DFT results

r²SCAN gives Ti12Sn3Sb (space group Pmmm) a unit cell volume (16 atoms) of 291.2 Å³.
HSE06 predicts that Ta5Pd (space group Cmmm) has a unit cell volume of 209.0 Å³, a number of atoms in the cell of 12 and a volume per atom of 17.42 Å³.
PBE+D3(BJ) gives TiPtS4 (space group P2/m) a cell volume (Z = 1) of 109.0 Å³ and a volume per atom of 18.17 Å³.
PET-OMat-S (machine-learned potential) gives TiMoRe2 (space group Fm-3m) a unit cell volume of 244.3 Å³ and a number of formula units Z of 4.
r²SCAN predicts that Cu3VO6 (space group P-1) has a unit cell volume of 215.2 Å³ and a number of formula units Z of 2.
PET-OMAD-S (machine-learned potential) gives SnGe2Si2 (space group Imm2) a unit cell volume of 474.0 Å³ and a number of formula units Z of 4.
r²SCAN predicts that SmN (space group Fm-3m) has a unit cell volume (Z = 4) of 129.1 Å³.
PBE+U+D3(BJ) predicts that zinc blende ZnS (space group F-43m) has a unit cell volume (8 atoms) of 156.7 Å³.
PET-MAD-S 1.6 (machine-learned potential) predicts that LaGa6 (space group P4/nbm) (remark: doubtful) has a cell volume of 285.2 Å³, a number of formula units Z of 2 and a volume per atom of 20.37 Å³.
optB86b-vdW predicts that Bi2ClF (space group C2/m) has a unit-cell volume of 413.4 Å³, a number of formula units Z of 4 and a volume per atom of 25.84 Å³.
vdW-DF3-opt2 predicts that Ca10N4Se3S (space group P1) has a conventional cell volume of 381.7 Å³ and a number of formula units Z of 1.
LDA gives AlB2N3 (space group I-4m2) a unit cell volume of 85.70 Å³ and a number of atoms in the cell of 12.
r²SCAN gives LiScW2O8 (space group P2) a conventional cell volume of 136.1 Å³ and a number of formula units Z of 1.
BLYP predicts that D022 VPt3 (space group I4/mmm) has a cell volume V of 126.6 Å³ and a number of atoms in the cell of 8.
PBE predicts that Ta2W2CN3 (space group P3m1) has a unit cell volume (8 atoms) of 84.48 Å³ and a volume per atom of 10.56 Å³.
r2SCAN+D3(BJ)-ATM predicts that Ti2Au2AlTl (space group P-4m2) has a volume of the unit cell of 118.5 Å³, a number of atoms in the cell of 6 and a volume per atom of 19.76 Å³.